First-principles data

RPBE predicts that cubic NbN has a unit cell volume (Z = 4) of 87.60 Å³.
r2SCAN+U predicts that NaUO3 [R3c, rhombohedral] has a unit cell volume (hexagonal axes) of 430.8 Å³ and a number of formula units Z of 6.
DFT (PBE) predicts that ZrTaN2 [P4/mmm, tetragonal] has a unit cell volume of 45.50 Å³ and a number of atoms in the cell of 4.
r2SCAN+rVV10 predicts that CoIr2S5 [P21/m, monoclinic] has a unit cell volume of 521.9 Å³ and a number of atoms in the cell of 32.
DFT (PBEsol) predicts that Ga2Al2As3Sb [R3m, rhombohedral] has a unit cell volume (hexagonal axes, 24 atoms) of 584.7 Å³ and a volume per atom of 24.36 Å³.
DFT (r2SCAN) gives LaPdAl2 [Cmcm] a unit cell volume (16 atoms) of 344.0 Å³.
DFT (PBEsol) predicts that WMo4C5 [Amm2, orthorhombic] has a unit cell volume of 203.7 Å³ and a number of formula units Z of 2.
DFT (PBE) predicts that AgBS2 [I-42d, tetragonal] has a unit cell volume of 262.0 Å³, a number of atoms in the cell of 16 and a volume per atom of 16.37 Å³.
SG4 gives Ta2Mo2AgCu3 [P4mm, tetragonal] a unit cell volume of 119.4 Å³ and a number of atoms in the cell of 8.
DFT (r2SCAN) gives Cs2PdNp3O12 [R-3m, rhombohedral] a unit cell volume (hexagonal axes, Z = 3) of 939.6 Å³.
DFT (r2SCAN) gives ScBeSi [I41md, tetragonal] a unit cell volume (12 atoms) of 181.7 Å³.
DFT (PBEsol) gives Cd2HgZn3S6 [P3m1] a unit cell volume (Z = 1) of 264.6 Å³ and a volume per atom of 22.05 Å³.
hybrid DFT (HSE06) gives ZrVCo [Imma, orthorhombic] (remark: doubtful: it relaxed to a cell whose proportions differ from the given one's by over 8%) a unit cell volume (Z = 4) of 176.7 Å³.
DFT (PBEsol) gives TaGaAs [C2] a unit cell volume of 287.2 Å³ and a number of atoms in the cell of 18.
r2SCAN+D3(BJ) predicts that InGa3Te2Se2 [Cm] has a unit cell volume of 459.9 Å³ and a number of formula units Z of 2.
r2SCAN+rVV10 predicts that La4Zn3Sb8 [I-42m, tetragonal] has a unit cell volume of 818.7 Å³ and a number of formula units Z of 2.
r2SCAN+D3(BJ) predicts that rock-salt SrO [Fm-3m] has a unit cell volume (Z = 4) of 136.5 Å³.
DFT (r2SCAN) gives Tm5Mg24 [I-43m, cubic] a unit cell volume (58 atoms) of 1393 Å³.
DFT (r2SCAN) predicts that orthorhombic LuFeO3 has a unit cell volume (20 atoms) of 217.8 Å³.
DFT (PBEsol) gives MgBeHg4Se6 [P3m1, trigonal] a unit cell volume (12 atoms) of 317.6 Å³.
r2SCAN+rVV10 gives KLaHg2Cl8 [P-1, triclinic] a unit cell volume (Z = 1) of 358.2 Å³.
PET-OMAD-S (machine-learned potential) gives Ca4Ag4Bi3Sb [I4mm] a unit cell volume of 614.7 Å³ and a number of formula units Z of 2.
DFT (PBE) predicts that AlIn3As4 [P-43m, cubic] has a unit cell volume of 222.1 Å³ and a number of formula units Z of 1.
r2SCAN+rVV10 gives Zn2TeSe [I-42d, tetragonal] a unit cell volume (16 atoms) of 402.4 Å³.
r2SCAN+SOC gives rocksalt InN [Fm-3m, cubic] a unit cell volume (Z = 4) of 100.8 Å³.
DFT (r2SCAN) predicts that Sr2HfZrO6 [Fm-3m, cubic] has a unit cell volume of 564.7 Å³ and a number of atoms in the cell of 40.
DFT (PBEsol) gives B2 MgAu [Pm-3m, cubic] a unit cell volume (2 atoms) of 34.61 Å³.
PET-MAD-S 1.6 (machine-learned potential) gives Ga3NSb2 [P3m1, trigonal] a unit cell volume of 274.2 Å³ and a number of atoms in the cell of 12.
DFT (PBEsol) predicts that Ca2HfZr3Ir4 [C222] has a unit cell volume of 436.3 Å³ and a number of formula units Z of 2.
DFT (r2SCAN) predicts that LaNi2Ga2 [I4/mmm] has a unit cell volume of 176.4 Å³ and a number of atoms in the cell of 10.
HSE06+D3 predicts that CeSn3 [Pm-3m] has a unit cell volume of 100.4 Å³ and a number of atoms in the cell of 4.
r2SCAN+D3(BJ) gives TaWMoS6 [Cm, monoclinic] a unit cell volume of 328.3 Å³, a number of atoms in the cell of 18 and a volume per atom of 18.24 Å³.